Al3PAs2 in #119 by vdW-DF3-opt1 -> conventional cell volume (12 atoms) 265.3 Å³
NbRu5NiAl5 in #119 by SevenNet-l3i5 (machine-learned potential) -> unit cell volume (24 atoms) 333.4 Å³